With HSE06+D3, we obtain for AlSc2 (space group #194) a spin moment per Sc atom of 0.25 μB.